* CuHfSiAs in P4/nmm: the Boltzmann equation for a metal (r2SCAN, scaled by Ziman's formula, with PBEsol's spin-orbit correction) phonon-limited resistivity at 77 K from the Ziman formula (r2SCAN, including any spin-orbit correction) 1.88 uOhm cm
* C8H12N2S2Zn2 in Cmc21: r2SCAN+rVV10 calculated direct-gap volume deformation potential a_V -0.18 eV, bulk modulus of elasticity 26.1 GPa
* KPtNpS3 in Cmcm: r2SCAN average atomic basin volume of potassium from Bader analysis 21.0 Å^3, average atomic basin volume of platinum from Bader analysis 21.1 Å^3, average atomic basin volume of neptunium from Bader analysis 18.4 Å^3, average atomic basin volume of sulfur from Bader analysis 27.5 Å^3
* Ti2Cu2O5 in P-1: r2SCAN net magnetization 0.0 μ_B/atom
* ZrPtSSe3 in P3m1: SCAN+rVV10 V/N 23 Å³/atom
* NbO2 (100) on top of GeS (100): r2SCAN+rVV10 with HSE06 band edges VBM of NbO2 relative to GeS 0.23 eV, CBM of NbO2 relative to GeS 0.06 eV
* SnSe (010) [Cmcm] contacted by Cu (111): r2SCAN+rVV10 with HSE06 band edges (remark: this method failed a lab check: a barrier's change between two metals on one substrate) electron Schottky barrier 0.237 eV, hole Schottky barrier 0.253 eV
* Ag3TeS4 in I-42m: r2SCAN+rVV10 real part of the dielectric function at 633 nm 7.9, imaginary permittivity ε″ at 633 nm 7.7